With HSE06, we obtain for an yttrium–lanthanum defect pair (YCa–LaCa) in CaF<sub>2</sub> in #225 (remark: the host may rearrange around La_Ca–Y_Ca(-1); shallow levels aren't counted) a minimum stable charge of -1 e. Calculations on a zirconium–carbon defect pair (ZrAl–CAl) in alpha-Al<sub>2</sub>O<sub>3</sub> with HSE06 (remark: C_Al–Zr_Al(-4) has rearranged away from the named sites; the host may rearrange around C_Al–Zr_Al(-4); shallow levels aren't counted) yield a minimum stable charge of -4 e.